Calculated properties

We ran DFT-PBEsol on NaLaIn2I6 [R3] and found that its formation energy from the elements is -1.18 eV per atom.
We ran r²SCAN shifted to the HSE06 gap on LaYGa2O6 [Pmc2_1] and found that its RI (long-wavelength limit) is 2.02, its optical dielectric constant is 4.07, its optical constant n at 589 nm is 2.05, its long-wavelength refractive-index anisotropy is 0.019, its optical birefringence at 589 nm is 0.020 and its Abbe's number is 46.
We ran r²SCAN+rVV10 on Rb2CuBr2Cl2 [Cmce] and found that its stiffness coefficient c44 is 12.6 GPa, its stiffness coefficient c55 is 3.1 GPa and its stiffness coefficient c66 is 3.1 GPa.
When TaNbC2 [P4/mmm] is calculated with PBEsol+SOC, the λ_ep is 0.77, the proportion of the total e-ph coupling strength λ carried by the three lowest-lying branches is 34 %, the superconducting critical temperature T_c is 9.5 K, the anisotropic T_c is 9.6 K, the McMillan T_c is 11 K and the Allen–Dynes T_c is 11 K.
We ran PBEsol+DMFT on Cr substituting for Ge in Ni2Ge [P63/mmc] (16.7% Cr) and found that its long-time d-shell moment in the paramagnet (maximum over sites) is 3.669 Bohr magnetons and its maximum equal-time d-shell moment is 3.880 Bohr magnetons.
When Sc2Pd4GaAl [P4/mmm] is calculated with DFT-r2SCAN, the reflectivity (450 nm) is 33 %, the reflectivity (550 nm) is 32 %, the reflectivity (633 nm) is 58 % and the reflectivity (650 nm) is 63 %.
We ran DFT-r2SCAN on CoInNbS3 [P2_1/m] and found that its formation energy from the elements is -0.79 eV per atom.
When YCu3Si2 [C2/m] is calculated with DFT-r2SCAN, the volume-normalized absorption cross section of a small nanosphere in water (400–700 nm) is 18 μm²/μm³ and the volume-normalized absorption cross section of a small nanosphere in water (700–1350 nm) is 6.9 μm²/μm³.
When cubic RbClO4 is calculated with DFT-r2SCAN, the G is 8.9 GPa, the Young's modulus is 22.6 GPa, the Poisson ratio is 0.27, the crystal density is 2.78 g/cm³, the K is 16.2 GPa and the universal elastic anisotropy (A_U) is 0.06. When RbClO4 (Pnma) is measured, the bulk modulus is 17.1 GPa. When RbClO4 (orthorhombic, Pnma) is measured, the density is 3.014 g/cm³ (single crystal).
When Mg16MnAl12 [R3m] is calculated with DFT-r2SCAN, the energy above hull (E_hull) is 35 meV atom⁻¹, the cohesion energy is 2.55 eV per atom and the crystal density is 2.26 g/cm³.
We ran r²SCAN+rVV10 on Tl2CuBrCl3 [Immm] and found that its size of the spin moment per copper atom with spin-orbit interaction included is 0.53 Bohr magnetons.
When Fe2Pd3 [Cmcm] (spins parallel) is calculated with DFT-PBEsol, the cell volume per atom is 13.5 Å³ per atom.